According to HSE06 hybrid DFT, CuNa2Br4 (#12) has a largest unsigned sphere-projected magnetic moment among copper sites of 0.58 μ_B.

According to HSE06 hybrid DFT, YSe3O9 (#9) has a largest unsigned sphere-projected magnetic moment among oxygen sites of 0.30 μ_B.